DFT results

## ZrPdAg (space group I4mm, No. 107)
PBEsol+DMFT results
electronic heat capacity coefficient γ: 3.342 mJ/(mol K²)

## MgAg2Zn (space group Fm-3m, No. 225)
r²SCAN results
vibrational entropy (50 K): 26.4 J/(mol K)
vibrational entropy (100 K): 67.6 J/(mol K)
vibrational entropy (200 K): 125.2 J/(mol K)
vibrational entropy (298 K): 162.8 J/(mol K)
vibrational entropy (600 K): 230.8 J/(mol K)
vibrational entropy (1000 K): 281.6 J/(mol K)

## TaCoIrPt (space group Pmmm, No. 47)
r²SCAN results
energy above hull: 25 meV/atom
cohesive energy: 6.94 eV/atom
states at Fermi level: 0.30 per eV per atom
unenhanced Sommerfeld coefficient: 2.80 mJ/(mol K²)
density: 18.19 g/cm³
formation energy with spin-orbit coupling: -0.566 eV/atom

## TiGaB (space group P-6m2)
PBEsol+DMFT results
electronic heat capacity coefficient γ: 0.879 mJ/(mol K²)

## Ba4MnPa3O12 (space group Im-3m)
r²SCAN results
energy above hull: 84 meV/atom
cohesive energy: 6.58 eV/atom
states at Fermi level: 0.65 per eV per atom
unenhanced Sommerfeld coefficient: 30.8 mJ/(mol K²)
density: 7.30 g/cm³
formation energy with spin-orbit coupling: -3.367 eV/atom

## IrZn (space group C2/m, No. 12)
r²SCAN results
energy above hull: 0.0 meV/atom
cohesive energy: 4.54 eV/atom
states at Fermi level: 0.26 per eV per atom
unenhanced Sommerfeld coefficient: 1.20 mJ/(mol K²)
density: 15.41 g/cm³
formation energy with spin-orbit coupling: -0.231 eV/atom

## Zr2V2C3 (space group C2/m, No. 12)
r2SCAN, harmonic results
ratio of the lowest phonon gap's upper edge to its lower (1 if there is no gap) by r2SCAN: 1.33
zero-point energy by r2SCAN: 73.2 meV per atom
vibrational entropy at 298 K by r2SCAN: 113.4 J/(mol K)

## tantalum ditelluride (TaTe2) (space group Fmm2, No. 42)
r2SCAN+rVV10 results
energy above hull: 29 meV/atom
states at Fermi level: 0.12 per eV per atom
unenhanced Sommerfeld coefficient: 0.87 mJ/(mol K²)
density: 8.62 g/cm³
formation energy with spin-orbit coupling: -0.396 eV/atom
measured: TaTe2 (monoclinic, C2/m): density 9.4 g/cm³ (298 K)

## ScTiB4 (space group Immm, No. 71)
r²SCAN results
energy above hull: 20 meV/atom
cohesive energy: 6.57 eV/atom
states at Fermi level: 0.21 per eV per atom
unenhanced Sommerfeld coefficient: 3.00 mJ/(mol K²)
density: 4.08 g/cm³

## Mn2Pd3Ga (space group Cmmm, No. 65)
r²SCAN results
energy above hull: 26 meV/atom
cohesive energy: 4.16 eV/atom
states at Fermi level: 0.36 per eV per atom
unenhanced Sommerfeld coefficient: 5.10 mJ/(mol K²)
density: 9.40 g/cm³

## ZrPt9Zn2 (space group P4/mmm, No. 123)
r²SCAN results
energy above hull: 6 meV/atom
cohesive energy: 5.62 eV/atom
states at Fermi level: 0.70 per eV per atom
unenhanced Sommerfeld coefficient: 19.8 mJ/(mol K²)
density: 17.93 g/cm³
formation energy with spin-orbit coupling: -0.607 eV/atom

## Nb3Ru5B2 (space group P4/mbm)
r²SCAN results
energy above hull: 0.0 meV/atom
cohesive energy: 6.83 eV/atom
states at Fermi level: 0.20 per eV per atom
unenhanced Sommerfeld coefficient: 4.7 mJ/(mol K²)
density: 10.08 g/cm³

## VCr (space group Pm-3m, No. 221)
r²SCAN results
mean linear thermal expansion coefficient at 300 K: 7.049 10⁻⁶/K
mean Grüneisen parameter at 300 K: 1.633
heat capacity at constant pressure at 300 K: 45.94 J/(mol K)
entropy at 298.15 K: 47.12 J/(mol K)

## Zr3Rh2PdAlIn2 (space group Amm2, No. 38)
PBEsol+DMFT results
electronic heat capacity coefficient γ: 12.348 mJ/(mol K²)

## Sc3Ir (space group Pnma)
r²SCAN results
energy above hull: 36 meV/atom
cohesive energy: 5.47 eV/atom
states at Fermi level: 0.59 per eV per atom
unenhanced Sommerfeld coefficient: 5.60 mJ/(mol K²)
density: 6.35 g/cm³
formation energy with spin-orbit coupling: -0.664 eV/atom

## RbCaSb (space group P4/nmm, No. 129)
r2SCAN+rVV10 results
isochoric heat capacity (50 K): 40.8 J/(mol K)
isochoric heat capacity (100 K): 60.6 J/(mol K)
isochoric heat capacity (200 K): 70.5 J/(mol K)
isochoric heat capacity (298 K): 72.9 J/(mol K)
isochoric heat capacity (600 K): 74.4 J/(mol K)
isochoric heat capacity (1000 K): 74.7 J/(mol K)

## MoPt (space group P4/mmm, No. 123)
PBEsol+DMFT results
electronic heat capacity coefficient γ: 5.224 mJ/(mol K²)

## SrNi2O6 (space group P-31m, No. 162)
PBEsol+DMFT results
electronic heat capacity coefficient γ: 25.731 mJ/(mol K²)

## Mg2MnNb2O8 (space group C2/c, No. 15)
r2SCAN+U results
vibrational entropy (50 K): 10 J/(mol K)
vibrational entropy (100 K): 47 J/(mol K)
vibrational entropy (200 K): 142 J/(mol K)
vibrational entropy (298 K): 228 J/(mol K)
vibrational entropy (600 K): 420 J/(mol K)
vibrational entropy (1000 K): 577 J/(mol K)

## VCoRuRh (space group Pmmm, No. 47)
r²SCAN results
energy above hull: 81 meV/atom
cohesive energy: 5.47 eV/atom
states at Fermi level: 0.76 per eV per atom
unenhanced Sommerfeld coefficient: 7.12 mJ/(mol K²)
density: 10.26 g/cm³

## TaWNbRu (space group F-43m, No. 216)
GGA-PBEsol results
lowest optical phonon at the zone centre (negative if imaginary): 149.2 cm⁻¹
mean linear thermal expansion coefficient at 300 K: 5.787 10⁻⁶/K
mean Grüneisen parameter at 300 K: 1.836
heat capacity at constant pressure at 300 K: 96.48 J/(mol K)
entropy at 298.15 K: 130.52 J/(mol K)

## MgGa2SnN4 (space group I-42m, No. 121)
GGA-PBEsol results
lowest optical phonon at the zone centre (negative if imaginary): 169.5 cm⁻¹
mean linear thermal expansion coefficient at 300 K: 4.076 10⁻⁶/K
mean Grüneisen parameter at 300 K: 0.797
heat capacity at constant pressure at 300 K: 145.76 J/(mol K)
entropy at 298.15 K: 137.92 J/(mol K)

## Zr6Co2Ru (space group Immm, No. 71)
r²SCAN results
energy above hull: 60 meV/atom
cohesive energy: 5.79 eV/atom
states at Fermi level: 0.92 per eV per atom
unenhanced Sommerfeld coefficient: 19.53 mJ/(mol K²)
density: 7.47 g/cm³

## Eu3Dy2Si3 (space group P4/mbm, No. 127)
PET-OMat, harmonic, at constant volume, on a structure that the potential relaxed and DFT didn't results
harmonic heat capacity at 298 K by a learned potential: 191.2 J/(mol K)